Crystal, Symmetry, Theory, Result
tetragonal MnGa2Se4 (manganese selenogallate), No. 121, DFT (r2SCAN), mean on site force constant (Mn) 104 N/m; mean on site force constant (Ga) 148 N/m; mean on site force constant (Se) 125 N/m
SrUO4, Pbcm, DFT (r2SCAN), mean on site force constant (Sr) 90 N/m; mean on site force constant (U) 674 N/m; mean on site force constant (O) 164 N/m
NdPS, Pnma, DFT (r2SCAN), mean on site force constant (Nd) 136 N/m; mean on site force constant (P) 150 N/m; mean on site force constant (S) 115 N/m
cubic Ba6HfO8, No. 225, DFT (r2SCAN), mean on site force constant (Ba) 92 N/m; mean on site force constant (Hf) 299 N/m; mean on site force constant (O) 96 N/m
monoclinic Sn3F8 (tritin octafluoride), No. 14, r2SCAN+rVV10, mean on site force constant (Sn) 276 N/m; mean on site force constant (F) 110 N/m
SnGeTe2, Pm, r2SCAN+rVV10, mean on site force constant (Sn) 56 N/m; mean on site force constant (Ge) 55 N/m; mean on site force constant (Te) 68 N/m
CaFe3O(PO4)3, P21/m, r2SCAN+U, mean on site force constant (Ca) 99 N/m; mean on site force constant (Fe) 269 N/m; mean on site force constant (P) 1000 N/m; mean on site force constant (O) 336 N/m
orthorhombic AlOF (aluminum fluoride oxide), No. 62, DFT (r2SCAN), mean on site force constant (Al) 398 N/m; mean on site force constant (O) 336 N/m; mean on site force constant (F) 160 N/m
hexagonal YPt2B, No. 180, DFT (r2SCAN), mean on site force constant (Y) 122 N/m; mean on site force constant (Pt) 172 N/m; mean on site force constant (B) 201 N/m
monoclinic La3Ni4Ga2, No. 12, DFT (r2SCAN), mean on site force constant (La) 66 N/m; mean on site force constant (Ni) 71 N/m; mean on site force constant (Ga) 108 N/m
trigonal BaCaAg2As2, No. 164, r2SCAN+rVV10, mean on site force constant (Ba) 65 N/m; mean on site force constant (Ca) 61 N/m; mean on site force constant (Ag) 71 N/m; mean on site force constant (As) 96 N/m
monoclinic Cu2Mg11O13, No. 12, DFT (r2SCAN), mean on site force constant (Cu) 190 N/m; mean on site force constant (Mg) 189 N/m; mean on site force constant (O) 192 N/m
rhombohedral Bi2ScInO6, No. 146, DFT (r2SCAN), mean on site force constant (Bi) 182 N/m; mean on site force constant (Sc) 241 N/m; mean on site force constant (In) 267 N/m; mean on site force constant (O) 150 N/m
ErHCl, R-3m, r2SCAN+rVV10, mean on site force constant (Er) 180 N/m; mean on site force constant (H) 75 N/m; mean on site force constant (Cl) 86 N/m
monoclinic Ag2Ni3F8, No. 12, r2SCAN+U, mean on site force constant (Ag) 59 N/m; mean on site force constant (Ni) 238 N/m; mean on site force constant (F) 111 N/m
rhombohedral Y6PtO12, No. 148, DFT (r2SCAN), mean on site force constant (Y) 213 N/m; mean on site force constant (Pt) 685 N/m; mean on site force constant (O) 171 N/m
tetragonal KNa2CuO2, No. 107, DFT (r2SCAN), mean on site force constant (K) 32 N/m; mean on site force constant (Na) 66 N/m; mean on site force constant (Cu) 217 N/m; mean on site force constant (O) 152 N/m
orthorhombic LiScSiO4, No. 62, DFT (r2SCAN), mean on site force constant (Li) 44 N/m; mean on site force constant (Sc) 268 N/m; mean on site force constant (Si) 738 N/m; mean on site force constant (O) 288 N/m
tetragonal AgMg2InSe4, No. 121, r2SCAN+rVV10, mean on site force constant (Ag) 49 N/m; mean on site force constant (Mg) 97 N/m; mean on site force constant (In) 147 N/m; mean on site force constant (Se) 119 N/m
tetragonal LaYCu2O2Se2, No. 99, DFT (r2SCAN), mean on site force constant (La) 195 N/m; mean on site force constant (Y) 176 N/m; mean on site force constant (Cu) 35 N/m; mean on site force constant (O) 161 N/m; mean on site force constant (Se) 102 N/m
orthorhombic MgMnTiS4, No. 74, DFT (r2SCAN), mean on site force constant (Mg) 102 N/m; mean on site force constant (Mn) 91 N/m; mean on site force constant (Ti) 105 N/m; mean on site force constant (S) 114 N/m
monoclinic Ag2Ga2TeSe3, No. 5, r2SCAN+rVV10, mean on site force constant (Ag) 51 N/m; mean on site force constant (Ga) 145 N/m; mean on site force constant (Te) 130 N/m; mean on site force constant (Se) 130 N/m
triclinic InAsO4·H2O, No. 2, DFT (r2SCAN), mean on site force constant (In) 269 N/m; mean on site force constant (H) 251 N/m; mean on site force constant (As) 787 N/m; mean on site force constant (O) 329 N/m
K4CdBr6, R-3c, r2SCAN+rVV10, mean on site force constant (K) 27 N/m; mean on site force constant (Cd) 75 N/m; mean on site force constant (Br) 42 N/m
cubic La3Ga5O12 (lanthanum gallium garnet), No. 230, DFT (r2SCAN), mean on site force constant (La) 220 N/m; mean on site force constant (Ga) 296 N/m; mean on site force constant (O) 195 N/m
tetragonal CaAg2F8, No. 97, DFT (r2SCAN), mean on site force constant (Ag) 487 N/m; mean on site force constant (Ca) 119 N/m; mean on site force constant (F) 129 N/m
MgIn2(BO3)2, P-1, DFT (r2SCAN), mean on site force constant (Mg) 131 N/m; mean on site force constant (In) 212 N/m; mean on site force constant (B) 596 N/m; mean on site force constant (O) 308 N/m
monoclinic CaP2N4, No. 9, DFT (r2SCAN), mean on site force constant (Ca) 110 N/m; mean on site force constant (P) 760 N/m; mean on site force constant (N) 421 N/m
orthorhombic YCuO3, No. 57, DFT (r2SCAN), mean on site force constant (Y) 187 N/m; mean on site force constant (Cu) 426 N/m; mean on site force constant (O) 209 N/m
monoclinic Ba2Ca(BO3)2, No. 12, DFT (r2SCAN), mean on site force constant (Ba) 103 N/m; mean on site force constant (Ca) 164 N/m; mean on site force constant (B) 594 N/m; mean on site force constant (O) 279 N/m
tetragonal YIn(PO4)2, No. 119, DFT (r2SCAN), mean on site force constant (Y) 293 N/m; mean on site force constant (In) 193 N/m; mean on site force constant (P) 987 N/m; mean on site force constant (O) 338 N/m
monoclinic NiPSe3 (nickel phosphorus triselenide), No. 12, r2SCAN+rVV10, mean on site force constant (Ni) 88 N/m; mean on site force constant (P) 292 N/m; mean on site force constant (Se) 128 N/m